DFT results

crystal & symmetry & method & cell volume V [Å³] & number of formula units Z \\
\hline
GaAlSb2 & P3m1 & DFT-PBE & 120.5 & 1 \\